Calculated properties

CrHfO5 in C2221 was studied in PET-MAD, harmonic, at constant volume, on a structure that the potential relaxed and DFT didn't, where its harmonic heat capacity at 298 K by a learned potential equals 126.0 J/(mol K).

Within r²SCAN, CrUSe3 in Pnma is found to have a S_vib at 50 K of 27.5 J/(mol K), a S_vib at 100 K of 76.5 J/(mol K), a S_vib at 200 K of 148.5 J/(mol K), a S_vib at 298 K of 195.5 J/(mol K), a S_vib at 600 K of 281.0 J/(mol K) and a S_vib at 1000 K of 344.0 J/(mol K).

Within r²SCAN+rVV10, monoclinic La4BiAsSe2 in P2/m, No. 10 is found to have an E above hull of 36 meV/atom, a crystal binding energy relative to isolated atoms of 5.41 eV per atom, an electronic DOS g(EF) of 0.42 per eV per atom, a Sommerfeld parameter γ from the bare DOS at EF of 8.00 mJ/(mol K²), a calculated density of 6.79 g/cm^3 and an E_form (SOC) of -1.917 eV per atom.

trigonal BaCaCu2As2 in P-3m1, No. 164 was studied in r²SCAN, where its E above hull equals 3 meV/atom, its crystal binding energy relative to isolated atoms equals 3.86 eV per atom, its electronic DOS g(EF) equals 0.07 per eV per atom, its Sommerfeld parameter γ from the bare DOS at EF equals 1.02 mJ/(mol K²) and its calculated density equals 5.64 g/cm^3.

amorphous As50Sb20Te30 was studied in r²SCAN+rVV10 (remark: a learned potential made the glass), where its lattice vibrational entropy at 300 K equals 5.36 k_B per atom and its phonon zero-point energy equals 22.2 meV/atom.

Within PBEsol+DMFT, cubic NbWCr2 in Fm-3m, No. 225 is found to have a Sommerfeld constant of 7.508 mJ/(mol K²).

tetragonal Co2Ni2GeSi in P4mm, No. 99 (on the lattice of Pd2Ni2GeSi) was studied in PBEsol+DMFT, where its Sommerfeld constant equals 56.748 mJ/(mol K²).

Within r²SCAN, Y8P4Se3 in C2/m is found to have an E above hull of 41 meV/atom, a crystal binding energy relative to isolated atoms of 5.46 eV per atom, an electronic DOS g(EF) of 0.43 per eV per atom, a Sommerfeld parameter γ from the bare DOS at EF of 15.3 mJ/(mol K²) and a calculated density of 4.85 g/cm^3.

Within PBEsol+DMFT, γ′-Ni4N (-0.8% biaxial strain in the (001) plane) is found to have a Sommerfeld constant of 27.555 mJ/(mol K²).

AgCu2MnSe4 in I-42m was studied in r²SCAN, where its S_vib at 50 K equals 63.2 J/(mol K), its S_vib at 100 K equals 141.6 J/(mol K), its S_vib at 200 K equals 256.0 J/(mol K), its S_vib at 298 K equals 330.4 J/(mol K), its S_vib at 600 K equals 466.4 J/(mol K) and its S_vib at 1000 K equals 567.2 J/(mol K).

Within r²SCAN, cubic PtInSb in F-43m, No. 216 is found to have an E above hull of 110 meV/atom, a crystal binding energy relative to isolated atoms of 4.00 eV per atom, an electronic DOS g(EF) of 0.30 per eV per atom, a Sommerfeld parameter γ from the bare DOS at EF of 2.10 mJ/(mol K²), a calculated density of 10.55 g/cm^3 and an E_form (SOC) of -0.441 eV per atom.

tetragonal Hf6TiIn in P4/mmm, No. 123 was studied in r²SCAN, where its E above hull equals 46 meV/atom, its crystal binding energy relative to isolated atoms equals 5.71 eV per atom, its electronic DOS g(EF) equals 1.19 per eV per atom, its Sommerfeld parameter γ from the bare DOS at EF equals 22.48 mJ/(mol K²), its calculated density equals 11.96 g/cm^3 and its E_form (SOC) equals -0.051 eV per atom.